First-principles data

Within r2SCAN, Hf3BN5 in P3 is found to have a net spin moment of 0.00 μB per atom. Mn$_{2}$ZnGaGe$_{2}$ in Cmcm, no. 63 was studied in HSE06, where its net spin moment equals 1.34 μB per atom. Within r2SCAN+rVV10, TlPuCl5 in C2/c is found to have a net spin moment of 0.57 μB per atom. Fe$_{6}$Si in R$\bar{3}$m, no. 166 (under 7.5 GPa pressure) was studied in r2SCAN, where its net spin moment equals 1.95 μB per atom. Within r2SCAN, CuSn$_{2}$As$_{3}$ in Cc, no. 9 is found to have a net spin moment of 0.00 μB per atom. SrAlSbO$_{4}$ in Pccn, no. 56 was studied in r2SCAN, where its net spin moment equals 0.00 μB per atom. Within r2SCAN, Zr2Zn2In in Cmmm is found to have a net spin moment of 0.00 μB per atom. Within r2SCAN+U, Be$_{18}$Al$_{3}$CrO$_{24}$ in P$\bar{3}$1m, no. 162 (remark: the magnetic order is undecided) is found to have a net spin moment of 0.07 μB per atom. Within r2SCANh, lithium tantalate in Pnma, no. 62 is found to have a net spin moment of 0.00 μB per atom. IrAl$_{4}$ in C2/m, no. 12 was studied in r2SCAN, where its net spin moment equals 0.00 μB per atom. ZrAl$_{8}$C$_{7}$ in R$\bar{3}$m, no. 166 was studied in HSE06, where its net spin moment equals 0.00 μB per atom. Within PBEsol, Ti$_{5}$CrN$_{6}$ in C2/m, no. 12 (remark: not the ground state) is found to have a net spin moment of 0.16 μB per atom.